crystal  symmetry  functional  principal EFG component V_zz at the Sn site [×10²¹ V/m²]  η of the EFG at Sn
Ba3Au9Sn2  Immm  r2SCAN meta-GGA  -7.39  0.82